{"compound": "MnVO4", "space_group": "Pmc21", "method": "CHGNet 0.3.0 (machine-learned potential)", "volume of the conventional unit cell (12 atoms) [Å³]": 134.2}
{"compound": "KCoO2", "space_group": "I-42d", "method": "DFT (PBE)", "volume of the conventional unit cell [Å³]": 242.1, "number of formula units Z": 4, "volume per atom [Å³]": 15.13}
{"compound": "LaIr2B2", "space_group": "Fddd", "method": "DFT (r2SCAN)", "volume of the conventional unit cell (40 atoms) [Å³]": 613.2}
{"compound": "TiRu4Ta3O16", "space_group": "Pmm2", "method": "DFT (r2SCAN)", "volume of the conventional unit cell [Å³]": 265.2, "number of formula units Z": 1}
{"compound": "Al5P3BiSb", "space_group": "R3m", "method": "PET-MAD-S 1.6 (machine-learned potential)", "volume of the conventional unit cell (hexagonal axes) [Å³]": 727.2, "number of formula units Z": 3}
{"compound": "Ti9O2N4", "space_group": "P-3c1", "method": "DFT (r2SCAN)", "volume of the conventional unit cell [Å³]": 333.6, "number of formula units Z": 2}
{"compound": "Co4Ga3Ge", "space_group": "R3", "method": "DFT (r2SCAN)", "volume of the conventional unit cell (hexagonal axes) [Å³]": 292.1, "number of atoms in the cell": 24, "volume per atom [Å³]": 12.17}
{"compound": "Fe7Ge3S13", "space_group": "Cc", "method": "DFT (r2SCAN)", "volume of the conventional unit cell (92 atoms) [Å³]": 2065}